First-principles data

crystal  symmetry  system  method  remark  result
In5 Mg1 Sc6  Immm  -  DFT-r2SCAN  -  shear elastic modulus 29.3 GPa; tensile modulus 77.2 GPa; Poisson's ratio σ 0.32; ρ_calc 5.39 g cm⁻³; bulk modulus 69.9 GPa; universal elastic anisotropy (AU) 9.6
Bi1 Hf1 Na1 O6 Sr1  F4̄3m  -  DFT-r2SCAN  doubtful  average nearest-neighbor distance ⟨dNN⟩ 2.217 Å; Hf-site bond length averaged over the 6 nearest neighbours 2.042 Å
Ba2 I1 P1  R3̄m  (112̄0) slab, 7.0 Å film  HSE12+SOC  -  theoretical bandgap 1.46 eV
Au1 Br2 Cl4 Cu1 Rb2  I4/mmm  -  r²SCAN+rVV10  -  n(Rb 4p) per atom summed over filled states 6.0; occupied Rb 4p band center relative to the valence band maximum -10.20 eV; n(Cu 3d) per atom summed over filled states 9.6; occupied Cu 3d band center relative to the valence band maximum -1.83 eV; n(Au 5d) per atom summed over filled states 9.2; occupied Au 5d band center relative to the valence band maximum -4.27 eV
MoB  I41/amd  +0.8% biaxial strain in the (100) plane  DFT-HSE06  -  min. optical phonon freq. at Γ (imag. as negative) 163.4 cm⁻¹
SiGe (37.3% Ge)  Fd3̄m  random-alloy phase  DFT-r2SCAN  -  mixing enthalpy 8.5 meV atom⁻¹; alloy interaction parameter 0.036 eV per shared site; ρ_calc 3.53 g cm⁻³; relative excess volume V^E/V_Vegard -0.5 %
YAl2Sn2  Cmcm  -  DFT-r2SCAN  -  PDOS(EF) of yttrium 4d orbitals per eV per atom of Y 0.49; PDOS(EF) of aluminum 3p orbitals per eV per atom of Al 0.19; PDOS(EF) of tin 5s orbitals per eV per atom of Sn 0.067; PDOS(EF) of tin 5p orbitals per eV per atom of Sn 0.37
Cu2CdGeSe4  Pc  -  r²SCAN with spin–orbit coupling  The undoped crystal's own electrons and holes change the coefficient by 10 μV/K or more up to 10¹⁸ per cm³ at 300 K, up to 10¹⁹ at 600 K and up to 10²⁰ at 900 K, and the second set's often at heavier doping and lower temperature too. Those values, of which some even have their sign reversed, hang on the gap, and on giving electrons and holes the same relaxation time. r2SCAN usually makes a gap too narrow. HSE06 gives these bands a gap of 0.85 eV  ratio of electrical conductivity to relaxation time at 300 K without doping 0.042 ×10¹⁸ per Ω m s; ratio of electrical conductivity to relaxation time at 600 K without doping 0.51 ×10¹⁸ per Ω m s; ratio of electrical conductivity to relaxation time at 900 K without doping 1.4 ×10¹⁸ per Ω m s
AgCrZrS4  P2/m  -  DFT-r2SCAN  -  n(Ag 4d) per atom summed over filled states 9.8; occupied Ag 4d band center relative to the valence band maximum -3.34 eV; n(Cr 3d) per atom summed over filled states 4.7; occupied Cr 3d band center relative to the valence band maximum -2.36 eV; n(Zr 4d) per atom summed over filled states 2.6; n(S 3p) per atom summed over filled states 4.7
hcp Fe  -  -  DFT-r2SCAN  -  ε2 at 0.5 eV excluding the intraband (Drude) term 21; ε2 at 0.75 eV excluding the intraband (Drude) term 19; ε2 at 1 eV excluding the intraband (Drude) term 13; ε2 at 1.25 eV excluding the intraband (Drude) term 13; ε2 at 1.5 eV excluding the intraband (Drude) term 16; ε2 at 2 eV excluding the intraband (Drude) term 22
Ba1 K1 O3 Rh1  C2/m  -  DFT-r2SCAN  -  electric field gradient Vzz at K 1.05 ×10²¹ V/m²; asymmetry parameter of the electric field gradient at K 0.97; unsigned quadrupole coupling constant (QCC) of K 1.54 MHz; highest NQR transition frequency for K 0.880 MHz; electric field gradient Vzz at Ba 4.93 ×10²¹ V/m²; asymmetry parameter of the electric field gradient at Ba 0.81
monazite-type CaSO₄  -  -  DFT-HSE06  -  theoretical min. direct gap 8.21 eV
Ba1 O6 Ru2 Sr1  P6₃/mmc  at 4 GPa  DFT-PBEsol  -  D(E) averaged from about 0.4 eV below to about 0.4 eV above EF 0.581 states/eV per atom
F6 K1 Rb2 Rh1  Fm3̄m  holes  HSE06 with spin–orbit coupling  The holes are so heavy that they may hop rather than move in bands, which the calculation assumes  S (900 K, doping 1e+18 cm⁻³) 854 μV K⁻¹; S (900 K, doping 1e+19 cm⁻³) 656 μV K⁻¹; S (900 K, doping 1e+20 cm⁻³) 458 μV K⁻¹; S (900 K, doping 1e+21 cm⁻³) 258 μV K⁻¹
beta′-TaRu  -  -  HLE17  -  D(E) averaged from about 0.2 eV below to about 0.2 eV above EF 1.192 states/eV per atom; average electron speed at the Fermi level 4.385 10⁵ m/s
Ni1 Pt3 Si4  P2₁/m  -  DFT-r2SCAN  -  ħω_p (intraband, unscreened) 4.41 eV; minimum Drude plasma frequency over polarization directions 3.70 eV; lowest plasmon energy ħω_pl 20.77 eV; opaque-surface solar absorptance α_sol 50 %; light transmittance τv of a 10 nm layer 29 %; hyperbolic window width 0.00 eV